Calculated properties

Within vdW-DF, CsRb3Te2 (P-4m2) is found to have a volume of the unit cell of 338.6 Å³ and a number of atoms in the cell of 6. Within PET-MAD-S 1.6 (machine-learned potential), SnSi3C2Ge2 (Pmm2) (remark: doubtful: it relaxed to a cell whose proportions differ from the given one's by over 8%) is found to have a volume of the unit cell of 131.6 Å³, a number of formula units Z of 1 and a volume per atom of 16.45 Å³. sillenite-type Bi12TiO20 was studied in revTPSS, where its volume of the unit cell equals 1051 Å³ and its number of atoms in the cell equals 66. Sc2NiGe6 (C2/m) was studied in r2SCAN, where its volume of the unit cell equals 626.8 Å³ and its number of formula units Z equals 4. Within r2SCAN, LaPt6B2 (P6/mmm) is found to have a volume of the unit cell (Z = 1) of 151.9 Å³ and a volume per atom of 16.88 Å³. Within SevenNet-l3i5 (machine-learned potential), Ru3Pt3Ag4Cu4 (P-1) is found to have a volume of the unit cell (14 atoms) of 211.0 Å³ and a volume per atom of 15.07 Å³. Within r2SCAN, K3InF4 (Pmn2_1) is found to have a volume of the unit cell of 312.2 Å³, a number of formula units Z of 2 and a volume per atom of 19.51 Å³. Na5Li3Ti2S8 (C2/c) was studied in r2SCAN, where its volume of the unit cell equals 1490 Å³, its number of formula units Z equals 4 and its volume per atom equals 20.70 Å³. Within r2SCAN, Mg4AgIn2 (Cmmm) is found to have a volume of the unit cell (Z = 2) of 315.8 Å³. PbCaTiZrO6 (F-43m) was studied in TPSS, where its volume of the unit cell equals 521.8 Å³ and its number of formula units Z equals 4. SnSi2 (I-4m2) was studied in r2SCAN, where its volume of the unit cell (12 atoms) equals 295.3 Å³. RuPt4Pd (P4/mmm) was studied in r2SCAN, where its volume of the unit cell (Z = 1) equals 89.36 Å³. Au2HfBr6 (C2/c) was studied in r²SCAN+rVV10, where its volume of the unit cell (36 atoms) equals 1102 Å³ and its volume per atom equals 30.62 Å³. Within PBEsol, C40 CrSi2 (P6222) is found to have a volume of the unit cell of 104.4 Å³, a number of formula units Z of 3 and a volume per atom of 11.60 Å³. Within PET-OMAD-S (machine-learned potential), ZnSc3AsTe4 (P1) is found to have a volume of the unit cell (18 atoms) of 576.0 Å³ and a volume per atom of 32.00 Å³. Within r2SCAN, Cd2Mg2Se3Te (P3m1) is found to have a volume of the unit cell (8 atoms) of 233.1 Å³ and a volume per atom of 29.14 Å³. Within r2SCAN, ScNbO4 (I4_1/amd) is found to have a volume of the unit cell (Z = 4) of 313.3 Å³. Within LDA, Hf2FeIn (P4/mmm) is found to have a volume of the unit cell of 69.80 Å³ and a number of formula units Z of 1. Within PBEsol, Ge3Bi6SbAs2 (C2/m) is found to have a volume of the unit cell (24 atoms) of 642.1 Å³. Within PBEsol, HfAg2 (I4/mmm) is found to have a volume of the unit cell (6 atoms) of 107.6 Å³. Ti4Pd20AgAu11In4 (P-1) was studied in r2SCAN, where its volume of the unit cell equals 1286 Å³ and its number of atoms in the cell equals 80. Mg2PdAl (P6_3/mmc) was studied in PBEsol, where its volume of the unit cell equals 142.4 Å³, its number of formula units Z equals 2 and its volume per atom equals 17.81 Å³. Within r²SCAN+rVV10, Ge2Te3 (C2/m) is found to have a volume of the unit cell of 706.0 Å³ and a number of formula units Z of 4. Na2BiScS4 (P2/m) was studied in r2SCAN, where its volume of the unit cell (Z = 1) equals 176.6 Å³.